First-principles data

Formula, Space group, Case, Theory, Result
C3H4KN9O3, P-1, -, r²SCAN+rVV10, mh* at 8° from [110] 15 m₀; mh* at 6° from [1−10] 45 m₀
LaYS2, P4/mmm, -, DFT-HSE06, bulk elastic modulus 93 GPa
Pd5Ag, Pmmn, -, DFT-r2SCAN, worst-axis resistivity scaling figure of merit ρ0 × λ 10.5 ×10⁻¹⁶ Ω m²; degree of spin polarization of the current 28 %
GaS (gallium monosulfide), P-6m2, "missing S atom, at (x, y, z) = (0, 0, 0.35), Wyckoff 2g", DFT-HSE06, acceptor ionization energy (0/1−) 1.80 eV; acceptor level (0/1−) below Ec 0.60 eV; double acceptor level (1−/2−) above Ev 2.28 eV; double acceptor level (1−/2−) below Ec 0.12 eV